Computed values

Crystal; Functional; Remark; Result
AlGaAs (6.25% Al)/InAlAs (12.5% In) heterojunction on a (001) GaAs substrate; HSE06 + SOC; -; "conduction-band offset (In0.125Al0.875As minus Al0.0625Ga0.9375As) 0.101 eV; valence-band offset (Al0.0625Ga0.9375As minus In0.125Al0.875As) 0.394 eV; computed energy gap of Al0.0625Ga0.9375As 1.373 eV; computed energy gap of In0.125Al0.875As 1.869 eV"
BaSnO3/LaSc0.5In0.5O3 on LaSc0.5In0.5O3(001); a dielectric-dependent hybrid + SOC; this method failed a lab check: barrier for electrons; conduction-band offset (LaSc0.5In0.5O3 minus BaSnO3) 3.713 eV
GaP/AlGaP (25% Al) heterojunction on a (001) GaP substrate; HSE06 + SOC; -; "conduction-band offset (Al0.25Ga0.75P minus GaP) -0.139 eV; valence-band offset (GaP minus Al0.25Ga0.75P) 0.147 eV; computed energy gap of GaP 2.218 eV; computed energy gap of Al0.25Ga0.75P 2.226 eV"
Zn0.875Cd0.125S0.5625Te0.4375/CdMgS (18.75% Cd) heterojunction on a (001) GaAs substrate; HSE06 + SOC; -; "conduction-band offset (Cd0.1875Mg0.8125S minus Zn0.875Cd0.125S0.5625Te0.4375) 0.009 eV; valence-band offset (Zn0.875Cd0.125S0.5625Te0.4375 minus Cd0.1875Mg0.8125S) 1.921 eV; computed energy gap of Zn0.875Cd0.125S0.5625Te0.4375 1.960 eV; computed energy gap of Cd0.1875Mg0.8125S 3.889 eV"
Ge/SiGe (46.875% Ge) heterojunction on a (001) Si substrate; HSE06 + SOC; -; "conduction-band offset (Si0.53125Ge0.46875 minus Ge) -0.229 eV; valence-band offset (Ge minus Si0.53125Ge0.46875) 0.573 eV; computed energy gap of Ge 0.455 eV; computed energy gap of Si0.53125Ge0.46875 0.799 eV"
InGaSb (18.75% In)/InAlSb (18.75% In) heterojunction on a (001) In0.25Al0.75Sb substrate; HSE06 + SOC; -; "conduction-band offset (In0.1875Al0.8125Sb minus In0.1875Ga0.8125Sb) 0.798 eV; valence-band offset (In0.1875Ga0.8125Sb minus In0.1875Al0.8125Sb) 0.414 eV; computed energy gap of In0.1875Ga0.8125Sb 0.232 eV; computed energy gap of In0.1875Al0.8125Sb 1.44 eV"
HgMgS (12.5% Hg)/InGaP (18.75% In) heterojunction on a (110) GaAs substrate; HSE06 + SOC; this method failed a lab check: barrier for electrons; conduction-band offset (In0.1875Ga0.8125P minus Hg0.125Mg0.875S) 0.168 eV
Cd0.1875Mg0.8125S0.3125Te0.6875/GaSb heterojunction on a (110) GaSb substrate; HSE06 + SOC; this method failed a lab check: barrier for electrons; conduction-band offset (GaSb minus Cd0.1875Mg0.8125S0.3125Te0.6875) -0.332 eV